Calculations on tetragonal barium gold oxide (BaAu$_{2}$O$_{4}$) in I4$_{1}$/a with r²SCANh yield a cell volume V (28 atoms) of 426.7 Å³ and a volume per atom of 15.24 Å³.
With r²SCAN, we obtain for tetragonal La-Cu-Ag compound La$_{3}$CuAg$_{2}$ in P4/mmm a cell volume V (6 atoms) of 159.3 Å³ and a volume per atom of 26.55 Å³.
Calculations on rhombohedral Na$_{2}$TiTeO$_{6}$ in R3 with r²SCAN yield a cell volume V (hexagonal axes) of 370.8 Å³, a number of atoms in the cell of 30 and a volume per atom of 12.36 Å³.
Calculations on CsRb2TaTe4 in I-42m with PBEsol yield a cell volume V (16 atoms) of 687.4 Å³.
With r²SCAN, we obtain for triclinic lutetium copper molybdenum oxide (LuCuMo$_{2}$O$_{8}$) in P$\bar{1}$ a cell volume V (Z = 1) of 148.9 Å³.
With r²SCAN, we obtain for CoGe in P21/c a cell volume V (8 atoms) of 98.56 Å³.
Calculations on trigonal elemental selenium with PBE+D3 yield a cell volume V of 73.50 Å³ and a number of atoms in the cell of 3.
Calculations on monoclinic Ba$_{5}$SrS$_{5}$O in Cm with SevenNet-0 (machine-learned potential) yield a cell volume V of 744.6 Å³, a number of formula units Z of 2 and a volume per atom of 31.03 Å³.
With SevenNet-l3i5 (machine-learned potential), we obtain for Sr2Cu2OSeF2 in P4mm a cell volume V of 130.9 Å³ and a number of atoms in the cell of 8.
With PBEsol, we obtain for glaserite-type K$_{3}$NaSe$_{2}$O$_{8}$ in P$\bar{3}$m1 a cell volume V (14 atoms) of 222.7 Å³.
Calculations on orthorhombic Zn$_{2}$SbAs in Pca2$_{1}$ with r²SCAN+rVV10 yield a cell volume V (16 atoms) of 344.2 Å³.
With PBE, we obtain for KLiZn2P2 in P-3m1 a cell volume V of 120.3 Å³ and a number of formula units Z of 1.
With HSE06+D3, we obtain for rhombohedral Sn$_{3}$PS$_{4}$Cl$_{3}$ in R3 a cell volume V (hexagonal axes, Z = 3) of 939.5 Å³ and a volume per atom of 28.47 Å³.
With HSE06, we obtain for Rb3Fe2GaO6 in P21 a cell volume V of 821.3 Å³, a number of atoms in the cell of 48 and a volume per atom of 17.11 Å³.
With r²SCAN+U, we obtain for orthorhombic triiron tetraoxide (Fe$_{3}$O$_{4}$) in Imma a cell volume V (56 atoms) of 606.5 Å³.
Calculations on MgBr2 in P-3m1 with vdW-DF2 yield a cell volume V (Z = 1) of 86.49 Å³ and a volume per atom of 28.83 Å³.
Calculations on CuRhI6 in C2/m with rev-vdW-DF2 yield a cell volume V (16 atoms) of 505.9 Å³.
Calculations on monoclinic silver copper selenide (AgCuSe$_{4}$) in P2$_{1}$/m with rev-vdW-DF2 yield a cell volume V of 263.6 Å³ and a number of atoms in the cell of 12.
With r²SCAN+rVV10, we obtain for monoclinic PdGeSe$_{4}$ in P2/m a cell volume V (Z = 1) of 135.4 Å³.
Calculations on orthorhombic Sc$_{4}$P$_{3}$S in Cmmm with MACE-MPA-0 (machine-learned potential) yield a cell volume V (Z = 2) of 295.5 Å³.
With r²SCAN, we obtain for AuSn2 in I4/mcm a cell volume V of 286.6 Å³, a number of formula units Z of 4 and a volume per atom of 23.88 Å³.
With r²SCAN, we obtain for tetragonal Mg-Ir-In compound Mg$_{2}$IrIn in I$\bar{4}$m2 a cell volume V (Z = 2) of 138.9 Å³.
Calculations on orthorhombic Cu$_{2}$CdGeTe$_{2}$S$_{2}$ in Fmm2 with r²SCAN yield a cell volume V of 766.4 Å³ and a number of formula units Z of 4.
Calculations on TaW2MoSi8 in P2/m with PET-MAD-S 1.6 (machine-learned potential) yield a cell volume V of 162.6 Å³, a number of atoms in the cell of 12 and a volume per atom of 13.55 Å³.
With r²SCAN+rVV10, we obtain for orthorhombic LiGaAlSbO$_{6}$ in Pna2$_{1}$ a cell volume V (40 atoms) of 400.0 Å³.
With r²SCAN, we obtain for tetragonal Fe-Pt-Co-Ni compound Fe$_{4}$Pt$_{6}$CoNi in P4/mmm a cell volume V (24 atoms) of 328.2 Å³.
Calculations on hexagonal burnt lime (CaO) in P6$_{3}$/mmc with r²SCAN yield a cell volume V (Z = 2) of 65.47 Å³.
With r²SCAN, we obtain for rutile vanadium(IV) oxide a cell volume V of 58.34 Å³ and a number of atoms in the cell of 6.
Calculations on monoclinic Ni-Cu compound NiCu$_{4}$ in C2/m with WC yield a cell volume V (Z = 2) of 110.3 Å³.
With EAM (force field), we obtain for hexagonal Mg$_{2}$Ni (remark: doubtful: it relaxed to a cell whose proportions differ from the given one's by over 8%) a cell volume V (18 atoms) of 345.5 Å³.
Calculations on cubic cobalt metal (Co) in Fm$\bar{3}$m with rSCAN yield a cell volume V of 43.30 Å³ and a number of atoms in the cell of 4.
With HISS, we obtain for NbTiSi4 in C2/m a cell volume V (12 atoms) of 167.9 Å³ and a volume per atom of 13.99 Å³.